Within DFT-PBE, Nd3Ni13B2 [P6/mmm] is found to have a heat of formation of -0.37 eV/atom.
Within DFT-PBEsol, Cr$_{3}$NbTi$_{2}$N$_{6}$ [P3m1, trigonal] is found to have a heat of formation of -1.12 eV/atom.
Within DFT-HSE06, CuAu-I InAlAs$_{2}$ is found to have a heat of formation of -0.47 eV/atom.
Within r²SCAN+U, Pb$_{2}$Cu$_{3}$B$_{4}$O$_{11}$ [P2/c, monoclinic] is found to have a heat of formation of -1.88 eV/atom.
YNiSiN [P4/nmm, tetragonal] was studied in DFT-r2SCAN, where its heat of formation equals -1.25 eV/atom.
Tm$_{4}$Si$_{2}$O$_{7}$S$_{3}$ [I4$_{1}$/amd, tetragonal] was studied in DFT-r2SCAN, where its heat of formation equals -3.19 eV/atom.
NdIr$_{2}$B$_{2}$ [Fddd, orthorhombic] was studied in DFT-r2SCAN, where its heat of formation equals -0.83 eV/atom.
Na$_{2}$InCl$_{5}$ [Cmcm, orthorhombic] was studied in r²SCAN+rVV10, where its heat of formation equals -1.75 eV/atom.
Sr$_{2}$NiSi$_{3}$ [Pmm2, orthorhombic] was studied in DFT-PBEsol, where its heat of formation equals -0.53 eV/atom.
LiNd$_{4}$Ge$_{4}$ [Pnma, orthorhombic] was studied in DFT-r2SCAN, where its heat of formation equals -0.92 eV/atom.
SrNi(PO4)2 [C2/m] was studied in r²SCAN+U, where its heat of formation equals -2.27 eV/atom.
CuSc2GaO6 [C2/m] was studied in r²SCAN+U, where its heat of formation equals -2.69 eV/atom.
Au$_{6}$AgBi$_{5}$In$_{4}$ [Fmmm, orthorhombic] was studied in DFT-r2SCAN (remark: doubtful: it includes the strain energy of another functional's geometry), where its heat of formation equals 0.09 eV/atom.
Within DFT-r2SCAN, GaAl(BO3)2 [P2/c] is found to have a heat of formation of -2.64 eV/atom.
Hf$_{2}$TaAlC$_{2}$ [P6$_{3}$/mmc, hexagonal] was studied in DFT-r2SCAN, where its heat of formation equals -0.81 eV/atom.
CsLiPtBr$_{6}$ [P312, trigonal] was studied in r²SCAN+rVV10, where its heat of formation equals -1.02 eV/atom.